r2SCAN+rVV10 predicts that RaGa2I6 (space group R3) has a unit cell volume (hexagonal axes) of 1200 Å³ and a number of formula units Z of 3.
GGA-PBE predicts that PbSi3C2Ge2 (space group Pm) has a unit cell volume (16 atoms) of 280.2 Å³.
r²SCAN gives LiNb2O4 (space group P-3m1) a unit-cell volume (7 atoms) of 76.37 Å³.
PBE+D3(BJ) gives InGaS2 (space group P-6m2) a volume of the conventional unit cell of 190.6 Å³ and a number of formula units Z of 2.
WC gives Ag3BiO4 (space group P-43m) a unit-cell volume (8 atoms) of 134.4 Å³ and a volume per atom of 16.79 Å³.
r²SCAN predicts that Zr4N3 (space group I4/mmm) has a unit cell volume of 193.9 Å³ and a number of formula units Z of 2.
r²SCAN gives VSn2 (space group I4/mcm) a volume of the unit cell of 241.0 Å³ and a number of atoms in the cell of 12.
r²SCAN gives K3BF6 (space group Fm-3m) a unit cell volume (Z = 4) of 548.8 Å³.
r2SCAN+rVV10 predicts that YbAg (space group Pm-3m) has a unit-cell volume (2 atoms) of 46.18 Å³.
HSE gives La4Zr4BiPb3 (space group I4mm) a cell volume V (Z = 2) of 712.8 Å³.
GGA-PBEsol predicts that RuSn (space group Pm-3m) has a conventional cell volume of 32.67 Å³ and a number of atoms in the cell of 2.
GGA-PBE predicts that rock-salt cadmium sulphide (space group Fm-3m) has a conventional cell volume (8 atoms) of 166.6 Å³.
PBE+D3(BJ) predicts that NbSbCl (space group P3m1) has a conventional cell volume of 64.43 Å³ and a number of formula units Z of 1.
PBE0 gives CaB2S4 (space group I-4) a cell volume (Z = 2) of 248.4 Å³.
HSE06+D3 gives La4Te2I3 (space group P-3m1) a unit cell volume (Z = 1) of 309.1 Å³ and a volume per atom of 34.34 Å³.
SG4 predicts that CaMg2Se3 (space group Immm) has a unit cell volume (12 atoms) of 262.4 Å³.